Simulation summary

CsCl-type CdGd by r2SCAN => E_form -0.36 eV per atom
Tl3Rh (space group Pnma, No. 62) by r2SCAN => E_form 0.03 eV per atom
La2ZnAl7 (space group P-4m2) by r2SCAN => E_form -0.40 eV per atom
Mg4Sc3Si8O24 (space group P2) by r2SCAN => E_form -3.12 eV per atom
ZnCuLa2 (space group P4/mmm, No. 123) by r2SCAN => E_form -0.21 eV per atom
Ni12LaB6 (space group Cmc2_1, No. 36) by HSE06+D3 => E_form -0.38 eV per atom
Li2GeTe3 (space group Cmc2_1, No. 36) by r2SCAN => E_form -0.61 eV per atom
Pd2PtMg3 (space group P4/mmm, No. 123) by PBEsol => E_form -0.74 eV per atom
W3N5 (space group Cm, No. 8) by r2SCAN => E_form -0.42 eV per atom
SnCuLa (space group F-43m, No. 216) by r2SCAN => E_form -0.66 eV per atom
AgAuS4 (space group P2/c, No. 13) by LDA (remark: doubtful: it includes the strain energy of another functional's geometry) => E_form -0.10 eV per atom
Pd2NiSi4 (space group C2/m) by HSE06 => E_form -0.36 eV per atom
IrSr3Rb3O8 (space group R-3m, No. 166) by r2SCAN => E_form -1.90 eV per atom
TiZnCuCsS4 (space group Pc, No. 7) by HSEsol => E_form -1.18 eV per atom
NiRu2OsLa2 (space group C2/m, No. 12) by RPA@r2SCAN => E_form -0.12 eV per atom
NiAs-type NbS (space group P6_3/mmc, No. 194) by r2SCAN => E_form -1.07 eV per atom
SnGe4Si (space group Imm2, No. 44) by rMS-RPBEl => E_form 0.08 eV per atom
Pt2SrSi (space group R-3m, No. 166) by r2SCAN => E_form -0.90 eV per atom
Y2Co2RhSi (space group C2/m) by PBEsol => E_form -0.64 eV per atom
Ga3RhMg2 (space group P6_3/mmc, No. 194) by r2SCAN => E_form -0.43 eV per atom
Ga2ZnSc (space group R-3m, No. 166) by r2SCAN => E_form -0.37 eV per atom
BaTlClF4 (space group C2/m, No. 12) by r2SCAN => E_form -2.66 eV per atom
In2Ga2La2O (space group I4/mmm, No. 139) by HSE06 => E_form -0.88 eV per atom
LaCdSrBaTe4 (space group Imma, No. 74), Imma configuration, 50% heteroatomic pairs by r2SCAN => E_form -1.54 eV per atom